- SrCrCl<sub>4</sub> (No. 140): r2SCAN+U K<sub>0</sub> 37 GPa, shear elastic modulus 14 GPa, Young's modulus E 38 GPa
- Al<sub>2</sub>PSb (No. 166): DFT-LDA E<sub>f</sub> -0.2 eV/atom
- Ba<sub>2</sub>CaUO<sub>6</sub> (No. 14): HSE06 hybrid DFT theoretical bandgap energy 4.1 eV
- Li<sub>5</sub>Sr<sub>4</sub>Ta<sub>7</sub>O<sub>24</sub> (No. 146): r2SCAN meta-GGA E<sub>f</sub> -3.1 eV/atom